DFT results

Crystal  Symmetry  Functional  Result
orthorhombic Pr-Zn compound PrZn2  Imma  DFT (r2SCAN)  unit cell volume (12 atoms) 256.4 Å³
rhombohedral Hg4PbSe2Te3  R3m  PBE0  cell volume V (hexagonal axes, Z = 3) 1046 Å³
rhombohedral Be3CdZn3S7 (beryllium cadmium zinc sulfide)  R3m  PET-OMAD-S (machine-learned potential)  conventional cell volume (hexagonal axes) 744.3 Å³; number of atoms in the cell 42
YTi6Sn4  R-3m  DFT-PBEsol  cell volume V (hexagonal axes) 637.4 Å³; number of atoms in the cell 33
K2NiF4-type barium orthostannate  -  DFT-PBEsol  cell volume (Z = 2) 228.7 Å³
tetragonal Mg-Rh-Au compound Mg2RhAu  P4/mmm  MACE-MPA-0 (machine-learned potential)  unit cell volume (Z = 1) 65.66 Å³
triclinic Bi3In2SbTe2  P1  DFT-PBEsol  volume of the conventional unit cell 251.1 Å³; number of atoms in the cell 8; volume per atom 31.39 Å³
MgLa2Zn  Fm-3m  DFT-PBEsol  unit cell volume 435.7 Å³; number of atoms in the cell 16
orthorhombic ordered Mg0.25Zn0.75O  Amm2  PET-OMat-S (machine-learned potential)  unit cell volume 206.7 Å³; number of atoms in the cell 16
Sr2FeMoO6  I4/m  DFT (r2SCAN)  unit cell volume (20 atoms) 245.0 Å³; volume per atom 12.25 Å³
monoclinic Pb2ZnSn3S6 (lead zinc tin sulfide)  C2/m  DFT-PBEsol  cell volume (Z = 2) 559.0 Å³
MgIn2Te4  P-42m  r2SCAN+rVV10  cell volume 246.1 Å³; number of atoms in the cell 7